Calculated properties

| formula | functional | remark | vibrational entropy at 300 K [k_B per atom] | zero-point energy [meV/atom] |
|---|---|---|---|---|
| glassy silicon-boron-nitrogen-oxygen (30 at.% Si, 42 at.% B, 19 at.% N and 9 at.% O, 2.638 g/cc) | r2SCAN+rVV10 | a learned potential made the glass | 1.36 | 107 |
| glassy germanium-tellurium-selenium (33 at.% Ge, 39 at.% Te and 28 at.% Se) | r2SCAN+rVV10 | a learned potential made the glass | 5.28 | 23.6 |
| glassy Al25.9Si6.6La6.2O61.3 | r2SCAN+rVV10 | a learned potential made the glass | 1.85 | 87.5 |
| glassy germanium-selenium-sulfur (18 at.% Ge, 24 at.% Se and 58 at.% S) | r2SCAN+rVV10 | a learned potential made the glass | 4.14 | 38.5 |